- Fe2NiP (space group I-4): r2SCAN smallest cell that fits diamond(001) within 2% 82 Å², strain at the best simple match to diamond(001) 19.2 %